Calculated properties

Task: estimate the PET-OMAD-S (machine-learned potential) result for IrCuAl2 (space group P4/mmm).
Answer: frequency of the lowest Γ-point optical mode (negative values denote imaginary frequencies) 122.3 1/cm

Task: estimate the WC result for YIn2N3 (space group P-3m1).
Answer: frequency of the lowest Γ-point optical mode (negative values denote imaginary frequencies) 102.3 1/cm

Task: estimate the DFT (PBEsol) result for SrMg2Si2 (space group P-3m1).
Answer: frequency of the lowest Γ-point optical mode (negative values denote imaginary frequencies) 124.8 1/cm

Task: estimate the DFT (PBEsol) result for ScAlN2 (space group R-3m) (+1.6% biaxial strain in the (0001) plane).
Answer: frequency of the lowest Γ-point optical mode (negative values denote imaginary frequencies) 209.5 1/cm, direction-averaged lattice contribution to the thermal conductivity at 300 K 19.94 W/(m·K), κph(300 K) perpendicular to the c axis 19.46 W/(m·K), c-axis lattice thermal conductivity at 300 K 20.89 W/(m·K) and average κL at 300 K (isotopically pure) 19.94 W/(m·K)

Task: estimate the DFT (PBEsol) result for vanadium diboride (space group P6/mmm) (lattice parameters set to TaB2 values).
Answer: frequency of the lowest Γ-point optical mode (negative values denote imaginary frequencies) 320.3 1/cm

Task: estimate the PET-OMat-S (machine-learned potential) result for CoPtIrAl3 (space group P4mm).
Answer: frequency of the lowest Γ-point optical mode (negative values denote imaginary frequencies) 66.94 1/cm

Q: What does PET-OMat-S (machine-learned potential) give for LiAlGe (space group I41md)?
A: The frequency of the lowest Γ-point optical mode (negative values denote imaginary frequencies) is 37.92 1/cm.

Q: What does r2SCAN+D3(BJ) give for zinc-blende aluminium arsenide (+1.6% axial strain in the [001] direction)?
A: The frequency of the lowest Γ-point optical mode (negative values denote imaginary frequencies) is 360.4 1/cm.